Calculated properties

cubic ScFe₂Ga (Fm-3m)
functional: GGA-PBE
mass density: 6.82 g/cm^3
energy relative to competing phases: 211 meV atom⁻¹
energy of cohesion: 4.27 eV atom⁻¹
density of states at the Fermi level: 1.41 per eV per atom

orthorhombic Rb₂HfO₃ (Cmc2₁)
functional: r²SCAN+rVV10
mass density: 4.87 g/cm^3
energy of cohesion: 5.45 eV atom⁻¹

monoclinic BaZn(SeO₃)₂ (P2₁/m)
functional: GGA-PBE
mass density: 4.03 g/cm^3
energy relative to competing phases: 56 meV atom⁻¹
energy of cohesion: 4.14 eV atom⁻¹

cubic Ti₃Ni (Pm-3n), non-spin-polarized
functional: r²SCAN
mass density: 5.65 g/cm^3
energy of cohesion: 4.85 eV atom⁻¹
density of states at the Fermi level: 1.36 per eV per atom

hexagonal BaZnSi (P6₃/mmc)
functional: r²SCAN
mass density: 4.76 g/cm^3
density of states at the Fermi level: 0.206 per eV per atom

SrY2H6 (P-3m1)
functional: r²SCAN
mass density: 3.85 g/cm^3
energy relative to competing phases: 44 meV atom⁻¹
energy of cohesion: 3.38 eV atom⁻¹
density of states at the Fermi level: 0.30 per eV per atom

cubic CmB₆ (Pm-3m)
functional: GGA-PBE
mass density: 7.44 g/cm^3
energy of cohesion: 6.22 eV atom⁻¹
density of states at the Fermi level: 0.22 per eV per atom

monoclinic Li₂FeS₂ (P2/m)
functional: GGA-PBE
mass density: 2.76 g/cm^3
energy relative to competing phases: 106 meV atom⁻¹
energy of cohesion: 3.77 eV atom⁻¹

zircon-type LuVO₄
functional: r²SCAN+rVV10
mass density: 6.35 g/cm^3
energy relative to competing phases: -200 meV atom⁻¹
energy of cohesion: 6.78 eV atom⁻¹
measured: density = 6.266 g/cm³ (zircon-type, single crystal, 296 K, X-ray density, single-crystal X-ray diffraction)

cubic LaMn₃Ti₄O₁₂ (Im-3)
functional: r²SCAN
mass density: 5.27 g/cm^3
energy relative to competing phases: 30 meV atom⁻¹
energy of cohesion: 6.31 eV atom⁻¹
density of states at the Fermi level: 0.24 per eV per atom

monoclinic Ca₃La₈N₉H₂ (C2/m)
functional: r²SCAN+rVV10
mass density: 5.77 g/cm^3
energy relative to competing phases: 10 meV atom⁻¹
energy of cohesion: 5.39 eV atom⁻¹
density of states at the Fermi level: 0.16 per eV per atom

orthorhombic SrNiIn₂ (Cmcm)
functional: r²SCAN
mass density: 6.64 g/cm^3
energy relative to competing phases: 52 meV atom⁻¹
energy of cohesion: 3.23 eV atom⁻¹
density of states at the Fermi level: 0.47 per eV per atom

Sr2Ge2TeO9 (I222)
functional: r²SCAN
mass density: 5.22 g/cm^3
energy relative to competing phases: 94 meV atom⁻¹
energy of cohesion: 4.87 eV atom⁻¹

RbBF4 (P-43m)
functional: GGA-PBE
mass density: 2.54 g/cm^3
energy relative to competing phases: 44 meV atom⁻¹
energy of cohesion: 4.93 eV atom⁻¹

monoclinic CoMnFe₄O₈ (C2/m)
functional: r²SCAN+U
mass density: 5.13 g/cm^3
energy relative to competing phases: 15 meV atom⁻¹
measured: Mn0.5Co0.5Fe2O4 (alloy, spinel, Fd-3m): density = 5.18 g/cm³ (powder, X-ray density, ball milled from metal oxides, minor impurity phase, X-ray diffraction)

tetragonal CaZnH₄ (I-42m)
functional: r²SCAN+rVV10
mass density: 2.64 g/cm^3
energy relative to competing phases: 26 meV atom⁻¹
energy of cohesion: 2.56 eV atom⁻¹

orthorhombic RbPd₂F₅ (Imma)
functional: r²SCAN
mass density: 5.03 g/cm^3
energy relative to competing phases: 3 meV atom⁻¹
energy of cohesion: 3.53 eV atom⁻¹

orthorhombic MgFeCrO₄ (Cmc2₁)
functional: r²SCAN
mass density: 4.50 g/cm^3
energy relative to competing phases: 89 meV atom⁻¹
energy of cohesion: 5.31 eV atom⁻¹

orthorhombic Li₇N₂Cl (Cmcm)
functional: r²SCAN
mass density: 1.69 g/cm^3
energy relative to competing phases: 26 meV atom⁻¹
energy of cohesion: 2.95 eV atom⁻¹

orthorhombic KCr₃O₄ (Pmmm)
functional: r²SCAN+U
mass density: 4.20 g/cm^3
energy relative to competing phases: 291 meV atom⁻¹
density of states at the Fermi level: 0.36 per eV per atom

orthorhombic RbInH₂ (Cmcm)
functional: r²SCAN
mass density: 3.53 g/cm^3
energy of cohesion: 2.19 eV atom⁻¹

monoclinic Ca₂NbMoO₆ (P2₁/c)
functional: r²SCAN
mass density: 5.00 g/cm^3
energy relative to competing phases: 26 meV atom⁻¹
energy of cohesion: 6.23 eV atom⁻¹

orthorhombic Rb₂SbCl₂F₃ (Cmc2₁)
functional: r²SCAN
mass density: 3.52 g/cm^3
energy relative to competing phases: 5 meV atom⁻¹
energy of cohesion: 3.54 eV atom⁻¹

tetragonal VCrH₄ (I4₁/amd)
functional: r²SCAN
mass density: 4.61 g/cm^3
energy relative to competing phases: -23 meV atom⁻¹
energy of cohesion: 3.08 eV atom⁻¹
density of states at the Fermi level: 0.23 per eV per atom